Computed values

- Ca2MnTiO6 (space group I4/m): r2SCAN+U Vzz at the Ca nucleus -3.09 ×10²¹ V/m², asymmetry parameter of the electric field gradient at Ca 0.00, absolute value of the nuclear quadrupole coupling constant of calcium 3.05 MHz, highest NQR transition frequency for Ca 0.654 MHz, Vzz at the Mn nucleus 0.67 ×10²¹ V/m², asymmetry parameter of the electric field gradient at Mn 0.00